First-principles data

r²SCAN+U run on CsPuO2(CO3) [P63/mmc] finished: absolute local spin moment on Pu including SOC = 2.35 μ_B
DFT (r2SCAN) run on YHfCo2Zn [Imm2] finished: absolute local spin moment on Co including SOC = 0.94 μ_B
r²SCAN+rVV10 run on TcI3Cl [C2/m] finished: absolute local spin moment on Tc including SOC = 1.87 μ_B
DFT (r2SCAN) run on Tl2Ba2CaCu2O8 [I4/mmm] finished: absolute local spin moment on Cu including SOC = 0.45 μ_B
r²SCAN+U run on CuFeAu2O6 [C2/c] finished: absolute local spin moment on Cu including SOC = 0.82 μ_B, absolute local spin moment on Fe including SOC = 3.85 μ_B
r²SCAN+rVV10 run on Cr2GeVTe6 [R3] finished: absolute local spin moment on Cr including SOC = 3.18 μ_B, absolute local spin moment on V including SOC = 2.05 μ_B, absolute local spin moment on Te including SOC = 0.18 μ_B, total spin moment M_spin with spin–orbit coupling (SOC) = 7.57 μB per formula unit
r²SCAN+U+rVV10 run on NaHgMnCl6 [C2/c] finished: absolute local spin moment on Mn including SOC = 3.79 μ_B
r²SCAN+U run on Rb3Ca2UO6 [C2/m] finished: absolute local spin moment on U including SOC = 0.84 μ_B, total spin moment M_spin with spin–orbit coupling (SOC) = 0.94 μB per formula unit
r²SCAN+U run on Ba4PuNb3O12 [Im-3m] finished: absolute local spin moment on Pu including SOC = 3.94 μ_B
DFT (r2SCAN) run on TlMnSe2 [R-3m] finished: absolute local spin moment on Mn including SOC = 4.05 μ_B, total spin moment M_spin with spin–orbit coupling (SOC) = 4.05 μB per formula unit
DFT (r2SCAN) run on SrOsTeO6 [P312] finished: absolute local spin moment on Os including SOC = 1.03 μ_B
r²SCAN+U run on manganese tungsten oxide (MnWO4) [I-4m2] finished: absolute local spin moment on Mn including SOC = 4.14 μ_B